Computed values

| Compound | Space group | Method | Result |
|---|---|---|---|
| MoCo3N4 | Pmn21 | r2SCAN | ΔE_f -0.05 eV/atom |
| Dy3Si2O6Cl5 | C2/m | r2SCAN | V_zz(Si) 3.80 ×10²¹ V/m²; electric field gradient asymmetry η at the silicon nucleus 0.62 |
| NiBrCl2 | P-1 | r2SCAN+U+rVV10 | effective mass of holes at 6° to the a-axis 1.4 m_e; effective hole mass along a direction 6 degrees from the crystallographic b axis 4.0 m_e |
| Co2Cu5 | R-3m | PBEsol+DMFT | highest long-lived on-site d-electron moment in the paramagnetic (PM) phase 0.792 Bohr magnetons; largest instantaneous d-shell magnetic moment 1.604 Bohr magnetons; mass enhancement factor 1.992 |